DFT results

rhombohedral AuPt₃ (No. 166) by r2SCAN+rVV10 → cell volume V (hexagonal axes, 12 atoms) 187.1 Å³, volume per atom 15.59 Å³
triclinic AuPb₂I₇ (No. 2) by r2SCAN+rVV10 → cell volume V (Z = 1) 384.1 Å³
Sr2C2I (P-1) by r2SCAN+rVV10 → cell volume V (Z = 2) 257.2 Å³, volume per atom 25.72 Å³
Mg5Cu2O7 (I4/mmm) by DFT (PBE) → cell volume V 268.9 Å³, number of atoms in the cell 28, volume per atom 9.605 Å³
Li2RhPd (Fm-3m) by DFT (PBE) → cell volume V (16 atoms) 205.8 Å³
monoclinic PtIrSnO₆ (No. 8) by rev-vdW-DF2 → cell volume V (18 atoms) 224.9 Å³
orthorhombic Au₅Mo₃ (No. 25) by DFT (PBEsol) → cell volume V (Z = 1) 131.4 Å³
Os₄SrAs₁₂ skutterudite by r2SCAN meta-GGA → cell volume V (Z = 2) 632.4 Å³
tetragonal NbVO₄ (No. 88) by r2SCAN meta-GGA → cell volume V (24 atoms) 242.3 Å³
monoclinic LuAgNa₂Cl₆ (No. 14) by r2SCAN meta-GGA → cell volume V (Z = 2) 483.6 Å³
Li4Cu2Te3 (P-3m1) by r2SCAN+D4 → cell volume V 185.6 Å³, number of atoms in the cell 9
tetragonal Ru₂W₂V₃Ta₅ (No. 107) by r2SCAN meta-GGA → cell volume V (Z = 2) 376.1 Å³
monoclinic TiHfSiGe (No. 11) by r2SCAN meta-GGA → cell volume V (8 atoms) 131.6 Å³
tetragonal GeNb₂SiSb₂ (No. 115) by mBEEF → cell volume V 108.9 Å³, number of formula units Z 1
monoclinic HfSe₁₅O₃₂ (No. 8) by HSE06+D3 → cell volume V 1367 Å³, number of atoms in the cell 96
tetragonal NbTiZrN₃ (No. 107) by DFT (PBEsol) → cell volume V (12 atoms) 127.5 Å³
MgGa(CN2)N (P3m1) by r2SCAN meta-GGA → cell volume V 66.54 Å³, number of atoms in the cell 6
orthorhombic V₂MgO₅ (No. 63) by HSE06 hybrid DFT → cell volume V (Z = 4) 403.2 Å³
TiRh3 (P63/mmc) by DFT (PBEsol) → cell volume V (Z = 2) 110.1 Å³
tetragonal FeTa₃ (No. 123) by DFT (PBEsol) → cell volume V 63.14 Å³, number of atoms in the cell 4
rhombohedral In₂NP (No. 166) by PET-OMAD-S (machine-learned potential) → cell volume V (hexagonal axes) 195.8 Å³, number of formula units Z 3
CdZn2Te3 (Imm2) by r2SCAN meta-GGA → cell volume V (12 atoms) 367.7 Å³
cubic Ta₁₀NiCu₈F₆₀ (No. 229) by r2SCAN+U → cell volume V 5272 Å³, number of atoms in the cell 158
hexagonal ZnHf₂C (No. 194) by r2SCAN meta-GGA → cell volume V 130.3 Å³, number of atoms in the cell 8